compound, space group, case, functional, remark, result
AgZn₂BO₄, I-42m, -, HSE06, -, calculated direct gap Eg^dir 3.06 eV; calculated band-gap energy (incl. SOC) 2.05 eV; calculated density 6.22 g cm⁻³; energy above the convex hull of competing phases 59 meV/atom
amorphous Hf₀.₉Y₀.₁O₁.₉₅, -, -, r2SCAN+rVV10, a learned potential made the glass, mean Z*_Hf 5.03 e; mean Z*_O -2.52 e; mean Z*_Y 3.99 e
Fe₄IrIn₅, P4/mmm, -, PBEsol, -, calculated density 10.52 g cm⁻³; average distance from each atom to its closest neighbor 2.719 angstrom; a-axis lattice constant 3.103 angstrom; cell length c 16.23 angstrom; mean distance between the In site and its first-shell neighbors 2.889 angstrom
CdHg₂S₃, Cmc2₁, "substitutional Ag impurity at the Hg site, 1 in 12", HSE06, -, calculated widest DOS gap near the Fermi level EF 0.974 eV; calculated energy gap between occupied and unoccupied states 0.000 eV